First-principles data

Sr2ZnSi (P21/m)
functional: r2SCAN
hull distance: 30 meV/atom
cohesive energy per atom: 2.83 eV/atom
N(E_F): 0.10 per eV per atom
unenhanced Sommerfeld coefficient γ: 0.92 mJ/(mol K²)
mass per unit volume: 3.78 g/cm^3

KNiAsO4 (R-3)
functional: r²SCAN+U
heat capacity at constant volume (50 K): 22.4 J/(mol K)
heat capacity at constant volume (100 K): 61.6 J/(mol K)
heat capacity at constant volume (200 K): 108.5 J/(mol K)
heat capacity at constant volume (298 K): 133.0 J/(mol K)
heat capacity at constant volume (600 K): 161.0 J/(mol K)
heat capacity at constant volume (1000 K): 169.4 J/(mol K)

CuEuFS (P4/nmm, No. 129)
functional: r2SCAN
heat capacity at constant volume (50 K): 32.8 J/(mol K)
heat capacity at constant volume (100 K): 62.4 J/(mol K)
heat capacity at constant volume (200 K): 86.0 J/(mol K)
heat capacity at constant volume (298 K): 93.2 J/(mol K)
heat capacity at constant volume (600 K): 98.0 J/(mol K)
heat capacity at constant volume (1000 K): 99.2 J/(mol K)

Au₂HfTe₃ (P2₁/m, No. 11)
functional: r²SCAN+rVV10
hull distance: 66 meV/atom
cohesive energy per atom: 4.09 eV/atom
N(E_F): 0.12 per eV per atom
unenhanced Sommerfeld coefficient γ: 1.62 mJ/(mol K²)
mass per unit volume: 9.69 g/cm^3
ΔE_f with SOC: -0.450 eV/atom

Au₄LaSr (Immm, No. 71)
functional: r2SCAN
hull distance: 7 meV/atom
cohesive energy per atom: 4.07 eV/atom
N(E_F): 0.64 per eV per atom
unenhanced Sommerfeld coefficient γ: 9.06 mJ/(mol K²)
mass per unit volume: 11.28 g/cm^3
ΔE_f with SOC: -0.835 eV/atom

Ti6TaIn (R-3m)
functional: r2SCAN
hull distance: 39 meV/atom
cohesive energy per atom: 4.87 eV/atom
N(E_F): 1.00 per eV per atom
unenhanced Sommerfeld coefficient γ: 18.80 mJ/(mol K²)
mass per unit volume: 6.66 g/cm^3
ΔE_f with SOC: -0.063 eV/atom

rutile O₂V
functional: PBEsol+DMFT
electronic specific heat coefficient: 20.916 mJ/(mol K²)

TiMo (Cmmm)
functional: r2SCAN
lowest ω_opt(Γ) (< 0 if imaginary): 168.7 1/cm
α_V/3 (300 K): 7.828 ×10⁻⁶ K⁻¹
thermodynamic Grüneisen parameter γ_th at 300 K: 1.720
constant-pressure heat capacity at 300 K: 48.62 J/(mol K)
S(298.15 K): 61.50 J/(mol K)

SrHf3N4 (P63/mmc)
functional: r2SCAN
hull distance: 14 meV/atom
cohesive energy per atom: 6.76 eV/atom
N(E_F): 0.20 per eV per atom
unenhanced Sommerfeld coefficient γ: 3.76 mJ/(mol K²)
mass per unit volume: 11.02 g/cm^3
ΔE_f with SOC: -1.753 eV/atom

IrMo₂Ni (P4/mmm, No. 123)
functional: r2SCAN
lowest ω_opt(Γ) (< 0 if imaginary): 145.0 1/cm
α_V/3 (300 K): 7.114 ×10⁻⁶ K⁻¹
thermodynamic Grüneisen parameter γ_th at 300 K: 2.187
constant-pressure heat capacity at 300 K: 96.92 J/(mol K)
S(298.15 K): 125.80 J/(mol K)

Ca₆₈Zr₂₀B₇P₅ amorphous alloy
functional: r2SCAN
remark: a learned potential made the glass; the alloy has partly unmixed
N(E_F): 1 per eV per atom
unrenormalised electronic heat capacity coefficient: 2.9 ×10⁻⁴ k_B/K per atom

CCo₃CuLu (P6/mmm, No. 191), constrained to the LaCo₃CuC lattice
functional: PBEsol+DMFT
electronic specific heat coefficient: 18.804 mJ/(mol K²)

hcp Co
functional: r2SCAN
hull distance: 34 meV/atom
cohesive energy per atom: 4.70 eV/atom
N(E_F): 0.79 per eV per atom
unenhanced Sommerfeld coefficient γ: 1.85 mJ/(mol K²)
mass per unit volume: 9.21 g/cm^3
expt.: cohesive energy 425 kJ/mol (heat of atomisation), Sommerfeld coefficient 4.7 mJ/(mol K²) (hex), density 8.8 g/cm³ (hcp, 298 K)

CrIrNbTi (F-43m, No. 216)
functional: r2SCAN
hull distance: 104 meV/atom
cohesive energy per atom: 5.86 eV/atom
N(E_F): 0.27 per eV per atom
unenhanced Sommerfeld coefficient γ: 2.52 mJ/(mol K²)
mass per unit volume: 10.77 g/cm^3
ΔE_f with SOC: -0.431 eV/atom

Sc6Mg2C (Fm-3m)
functional: r2SCAN
hull distance: 0.0 meV/atom
cohesive energy per atom: 4.14 eV/atom
N(E_F): 0.88 per eV per atom
unenhanced Sommerfeld coefficient γ: 18.72 mJ/(mol K²)
mass per unit volume: 2.78 g/cm^3

As₂Sb₂Th₃ (I2₁3, No. 199)
functional: r²SCAN+rVV10, harmonic, at constant volume
harmonic vibrational heat capacity at 298 K calculated with r2SCAN: 169.4 J/(mol K)

Br₂Mn (P-3m1, No. 164)
functional: r²SCAN+U+rVV10, quasi-harmonic to first order, at constant pressure, with the electrons' part, if any
heat capacity at constant pressure at 300 K (r2SCAN+U): 73.8 J/(mol K)
expt.: heat capacity 75.3 J/(mol K) (C6, 298.15 K)

MgTiPd2 (Fm-3m), on the lattice of MgHfPd2
functional: PBEsol+DMFT
electronic specific heat coefficient: 10.816 mJ/(mol K²)

Ca₃InPd₃ (Cmcm, No. 63)
functional: r2SCAN
hull distance: 22 meV/atom
cohesive energy per atom: 3.71 eV/atom
N(E_F): 0.44 per eV per atom
unenhanced Sommerfeld coefficient γ: 7.21 mJ/(mol K²)
mass per unit volume: 5.65 g/cm^3

Sr2IrPtZn6 (Fm-3m)
functional: r2SCAN
hull distance: 51 meV/atom
cohesive energy per atom: 2.93 eV/atom
N(E_F): 0.19 per eV per atom
unenhanced Sommerfeld coefficient γ: 4.4 mJ/(mol K²)
mass per unit volume: 7.10 g/cm^3
ΔE_f with SOC: -0.406 eV/atom

HfMoP (P-62m, No. 189)
functional: PBEsol+DMFT
electronic specific heat coefficient: 2.736 mJ/(mol K²)

MoRu₅Sc₄ (P4/mmm, No. 123)
functional: r2SCAN
hull distance: 58 meV/atom
cohesive energy per atom: 5.79 eV/atom
N(E_F): 0.54 per eV per atom
unenhanced Sommerfeld coefficient γ: 12.6 mJ/(mol K²)
mass per unit volume: 8.13 g/cm^3

Cu₅GaLa₂ (Cmcm, No. 63)
functional: r2SCAN
hull distance: 54 meV/atom
cohesive energy per atom: 4.00 eV/atom
N(E_F): 0.67 per eV per atom
unenhanced Sommerfeld coefficient γ: 12.64 mJ/(mol K²)
mass per unit volume: 7.38 g/cm^3

BaRhSi₃ (Fmm2, No. 42)
functional: PBEsol+DMFT
electronic specific heat coefficient: 4.060 mJ/(mol K²)